V4Si4O13 in P-1 by r²SCAN+U+rVV10 => unit cell volume (Z = 2) 467.5 Å³, volume per atom 11.13 Å³
Cs2LiNpCl6 in Fm-3m by r²SCAN+U => unit cell volume (Z = 4) 1214 Å³
TcBr3 in R-3 by r²SCAN+rVV10 => unit cell volume (hexagonal axes) 636.7 Å³, number of formula units Z 6
La6CoSn2 in P-62m by HSE06 => unit cell volume (Z = 1) 278.2 Å³
ScGe2SbTe5 in P3m1 by vdW-DF-cx => unit cell volume (Z = 1) 263.5 Å³, volume per atom 29.28 Å³
BiGaO2S in P4mm by r2SCAN => unit cell volume (Z = 1) 80.70 Å³, volume per atom 16.14 Å³
V3(PO4)2 in Cmce by r²SCAN+U => unit cell volume (Z = 12) 1604 Å³
Zr3S2Se4 in P3m1 by MACE-MPA-0+D3(BJ) (machine-learned potential) => unit cell volume (Z = 1) 213.8 Å³, volume per atom 23.76 Å³
Zn3Mg2STe4 in R3m by HSE06 => unit cell volume (hexagonal axes) 865.1 Å³, number of formula units Z 3, volume per atom 28.84 Å³
SrSn2Se5 in Pccn by r²SCAN+rVV10 => unit cell volume 879.7 Å³, number of formula units Z 4
Nb3CN2 in Immm by PBEsol => unit cell volume (12 atoms) 128.3 Å³
KUVO6 in Cmme by r2SCAN => unit cell volume 713.9 Å³, number of atoms in the cell 36